{"formula": "Mg2RuCu", "sg": "P4/mmm, tetragonal", "xc": "r2SCAN meta-GGA", "N(E) within ~0.2 eV of EF [states/eV per atom]": 0.426, "average vF [10⁵ m/s]": 4.845}
{"formula": "BaMg2AgZn", "sg": "I4mm, tetragonal", "xc": "DFT-LDA", "N(E) within ~0.2 eV of EF [states/eV per atom]": 0.681}
{"formula": "MgRuCuZn", "sg": "Pmmm, orthorhombic", "xc": "DFT-LDA", "N(E) within ~0.2 eV of EF [states/eV per atom]": 0.426, "average vF [10⁵ m/s]": 4.304}
{"formula": "ZrAuIn", "sg": "Cmcm, orthorhombic", "xc": "r2SCAN meta-GGA", "N(E) within ~0.2 eV of EF [states/eV per atom]": 0.413, "total energy with respect to the F-43m structure [meV per atom]": 125.8}
{"formula": "ZrNb2WN4", "sg": "P3m1, trigonal", "case": "(11-20) surface plane, 4.5 Å thin film", "xc": "DFT (PBEsol)", "N(E) within ~0.2 eV of EF [states/eV per atom]": 0.700}
{"formula": "Au5GeSb", "sg": "P4/mmm, tetragonal", "xc": "DFT (PBEsol)", "N(E) within ~0.2 eV of EF [states/eV per atom]": 0.246, "VRH shear modulus G [GPa]": 19.45, "Young's modulus (Voigt–Reuss–Hill average) [GPa]": 55.43, "elastic tensor component C11 [GPa]": 143.6, "elastic tensor component C12 [GPa]": 101.0, "elastic tensor component C13 [GPa]": 115.8}
{"formula": "AgIn5", "sg": "Cmmm", "case": "-0.8% biaxial strain in the (100) plane", "xc": "r2SCAN meta-GGA", "N(E) within ~0.2 eV of EF [states/eV per atom]": 0.407, "strain energy [meV per atom]": 0.707, "half-trace of the in-plane stress tensor (compression negative) [GPa]": -0.464}
{"formula": "HfGe2", "sg": "Cmcm", "xc": "r2SCAN meta-GGA", "N(E) within ~0.2 eV of EF [states/eV per atom]": 0.280}
{"formula": "AuPd2CoSn2", "sg": "P3m1, trigonal", "xc": "rMS-RPBEl", "N(E) within ~0.2 eV of EF [states/eV per atom]": 0.580}
{"formula": "Ga4NPAs2", "sg": "P3m1, trigonal", "xc": "MS-PBEl", "N(E) within ~0.2 eV of EF [states/eV per atom]": 0.066}
{"formula": "Ni5Al3", "sg": "Cmmm, orthorhombic", "case": "+3% (010) biaxial strain", "xc": "DFT (PBEsol)", "N(E) within ~0.2 eV of EF [states/eV per atom]": 0.463, "strain energy [meV per atom]": 14.15, "half-trace of the in-plane stress tensor (compression negative) [GPa]": 6.087}